Simulation summary

We ran r2SCAN meta-GGA on SnGeO3 (P-31m) and found that its highest hole effective mass in any crystal direction is 1.41 m0, its splitting between the top two valence bands at the VBM is 1.18 eV, its minimum energy separation to the next conduction band for states near the CBM is 0.68 eV and its minimum splitting between the top two valence bands near the VBM is 0.92 eV.
We ran r2SCAN meta-GGA on CsGeAs3O6 (R3m, no. 160) (remark: or more) and found that its highest hole effective mass in any crystal direction is 50 m0.
We ran r²SCAN+rVV10 on Sr3In2P4 (Pnnm) and found that its highest hole effective mass in any crystal direction is 1.84 m0, its splitting between the top two valence bands at the VBM is 0.08 eV, its minimum energy separation to the next conduction band for states near the CBM is 0.06 eV, its minimum splitting between the top two valence bands near the VBM is 0.01 eV, its absolute CBM offset between spin channels is 0.00 eV and its depth of the highest opposite-spin valence state below the valence band maximum is 0.00 eV.
We ran r²SCAN+rVV10 on CrSCl (I41md, no. 109) and found that its highest hole effective mass in any crystal direction is 9.93 m0, its splitting between the top two valence bands at the VBM is 0.12 eV, its minimum energy separation to the next conduction band for states near the CBM is 0.00 eV and its minimum splitting between the top two valence bands near the VBM is 0.00 eV.
When Cr2NiSe2S2 (C2/m, no. 12) is calculated with r2SCAN meta-GGA, the highest hole effective mass in any crystal direction is 1.80 m0, the splitting between the top two valence bands at the VBM is 0.25 eV, the minimum energy separation to the next conduction band for states near the CBM is 0.28 eV and the minimum splitting between the top two valence bands near the VBM is 0.08 eV.
When CdI2-type MgI2 (P-3m1) is calculated with r2SCAN meta-GGA, the highest hole effective mass in any crystal direction is 2.89 m0, the splitting between the top two valence bands at the VBM is 0.09 eV, the minimum energy separation to the next conduction band for states near the CBM is 1.37 eV, the minimum splitting between the top two valence bands near the VBM is 0.00 eV and the average in-plane hole effective mass (r2SCAN) is 2.89 m0.
When AgCs2SbI6 (R-3, no. 148) is calculated with r²SCAN+rVV10, the highest hole effective mass in any crystal direction is 0.34 m0, the splitting between the top two valence bands at the VBM is 0.87 eV, the minimum energy separation to the next conduction band for states near the CBM is 2.14 eV, the minimum splitting between the top two valence bands near the VBM is 0.78 eV, the maximum electron or hole effective mass over all directions is 0.34 m0 and the DOS effective mass (electron or hole, whichever is larger) is 0.97 m0.
When CuBa3Li2As3 (P-6m2, no. 187) is calculated with DFT (PBE), the highest hole effective mass in any crystal direction is 4.84 m0, the density of states effective mass of holes mdh is 0.88 m0, the splitting between the top two valence bands at the VBM is 0.00 eV, the minimum splitting between the top two valence bands near the VBM is 0.00 eV, the contrast in directionality between electrons and holes is 8.6 and the average effective mass of the heavier carrier is 0.41 m0.
When rock-salt GaN is calculated with r²SCAN+rVV10, the highest hole effective mass in any crystal direction is 0.62 m0, the splitting between the top two valence bands at the VBM is 2.31 eV, the minimum energy separation to the next conduction band for states near the CBM is 5.00 eV, the minimum splitting between the top two valence bands near the VBM is 0.95 eV and the limited electron density-of-states effective mass is 0.54 m0. As measured, GaN (zincblende, wurtzite) has a hole mass of 0.6 m_e (300 K).
We ran r²SCAN+rVV10 on Hg2GeSe4 (I-4, no. 82) and found that its highest hole effective mass in any crystal direction is 0.68 m0, its splitting between the top two valence bands at the VBM is 0.00 eV, its minimum energy separation to the next conduction band for states near the CBM is 1.51 eV, its minimum splitting between the top two valence bands near the VBM is 0.00 eV and its average effective mass of the heavier carrier is 0.67 m0.
When Bi3IBr (C2/m, no. 12) is calculated with r²SCAN+rVV10, the highest hole effective mass in any crystal direction is 1.51 m0, the splitting between the top two valence bands at the VBM is 0.23 eV, the minimum energy separation to the next conduction band for states near the CBM is 0.27 eV, the minimum splitting between the top two valence bands near the VBM is 0.14 eV and the average effective mass of the heavier carrier is 0.97 m0.
When RbICl2 (R-3m, no. 166) is calculated with r²SCAN+rVV10, the highest hole effective mass in any crystal direction is 2.04 m0, the splitting between the top two valence bands at the VBM is 0.98 eV, the minimum energy separation to the next conduction band for states near the CBM is 3.42 eV, the minimum splitting between the top two valence bands near the VBM is 0.36 eV, the absolute CBM offset between spin channels is 0.00 eV and the depth of the highest opposite-spin valence state below the valence band maximum is 0.00 eV.